Computed values

## Cu2NiMoO6 (space group R3)
PBEsol+SOC results
remark: another spin order may be lower
total spin moment per formula unit: 3.46 μB

## Sn2KSb2 (space group R-3m)
rev-vdW-DF2 results
magnetic moment per formula unit: 0.00 μB

## Fe3Zn5 (space group Cmmm)
r²SCAN results
magnetic moment: 7.3 μB per formula unit

## Na2Si2O5 (space group Pbcn)
r²SCAN results
M_tot: 0.00 μB per formula unit